DFT results

Task: estimate the DFT (r2SCAN) result for Al<sub>2</sub>Gd<sub>2</sub>CaLi<sub>4</sub>N<sub>6</sub> in C2/m, No. 12 (remark: the magnetic order is undecided).
Answer: lead of parallel spins over the best other order 0.0 meV per magnetic atom